DFT results

We ran r2SCAN on SrPtSnSi2 (I4mm) and found that its E_hull is 77 meV per atom, its E_coh is 4.62 eV/atom, its electronic DOS g(E_F) is 0.33 per eV per atom, its band value of the electronic specific heat coefficient is 3.90 mJ/(mol K²), its D_calc is 7.17 g cm⁻³ and its spin-orbit-corrected formation energy per atom is -0.604 eV/atom.

When FeCr₃As₄ (#10) is calculated with r2SCAN, the E_hull is 33 meV per atom, the E_coh is 3.62 eV/atom, the electronic DOS g(E_F) is 0.28 per eV per atom, the band value of the electronic specific heat coefficient is 5.36 mJ/(mol K²) and the D_calc is 6.38 g cm⁻³.

When m = 8 monophosphate tungsten bronze W₄O₁₄P is calculated with r²SCAN+U, the E_hull is 0.0 meV per atom, the electronic DOS g(E_F) is 0.06 per eV per atom, the band value of the electronic specific heat coefficient is 2.9 mJ/(mol K²), the D_calc is 6.31 g cm⁻³ and the electronic density of states N(E_F) with SO coupling is 0.07 per eV per atom.

We ran r2SCAN on AlNi₆Fe (#123) and found that its E_hull is 1 meV per atom, its E_coh is 4.80 eV/atom, its electronic DOS g(E_F) is 0.48 per eV per atom, its band value of the electronic specific heat coefficient is 9.04 mJ/(mol K²) and its D_calc is 8.27 g cm⁻³.